Simulation summary

CuSe2 in Pnnm was studied in r2SCAN with the coupling to phonons, where its γ (r2SCAN, with SOC correction if any) equals 4.78 mJ/(mol K²).

monoclinic palladium germanide Pd5Ge in C2/m was studied in r2SCAN with the coupling to phonons, where its γ (r2SCAN, with SOC correction if any) equals 8.92 mJ/(mol K²).

hexagonal Rh9La3SiB5 in P-62m (spin-orbit: if heavy) was studied in r2SCAN with the coupling to phonons, where its γ (r2SCAN, with SOC correction if any) equals 26.52 mJ/(mol K²).

Within r2SCAN with the coupling to phonons, orthorhombic titanium niobium boride TiNbB2 in Amm2 is found to have a γ (r2SCAN, with SOC correction if any) of 5.08 mJ/(mol K²).